Within MACE-MPA-0 (machine-learned potential), LaVO$_{3}$ (space group Pm-3m) (remark: not the ground state) is found to have a volume of the conventional unit cell (Z = 1) of 62.08 Å³.
zinc blende ZnO was studied in LDA, where its cell volume V (8 atoms) equals 89.74 Å³.